r²SCAN0 gives trigonal LiPF$_{6}$ (P$\bar{3}$1c) a volume of the conventional unit cell (16 atoms) of 159.7 Å³.
r²SCAN predicts that rhombohedral K$_{2}$Ca(TeO$_{3}$)$_{2}$ (R$\bar{3}$m) has a volume of the conventional unit cell (hexagonal axes, 33 atoms) of 607.5 Å³ and a volume per atom of 18.41 Å³.
GGA-PBE gives B2 TiRh (Pm-3m) a volume of the conventional unit cell of 30.02 Å³, a number of atoms in the cell of 2 and a volume per atom of 15.01 Å³.
r²SCAN predicts that hexagonal zinc sulfide ZnS (P6$_{3}$/mmc) has a volume of the conventional unit cell of 65.64 Å³ and a number of atoms in the cell of 4.
HSE gives trigonal Rb$_{3}$K$_{3}$Cd$_{6}$AsP$_{5}$ (P31m) a volume of the conventional unit cell (18 atoms) of 534.5 Å³ and a volume per atom of 29.69 Å³.
r²SCAN gives rhombohedral Nb$_{3}$W intermetallic (R$\bar{3}$m) a volume of the conventional unit cell (hexagonal axes, Z = 3) of 208.2 Å³.
r²SCAN gives La2Cu (I4/mmm) a volume of the conventional unit cell (Z = 2) of 178.7 Å³.
optB88-vdW predicts that tetragonal NbCdGa$_{2}$ intermetallic (P4/mmm) has a volume of the conventional unit cell of 70.64 Å³ and a number of atoms in the cell of 4.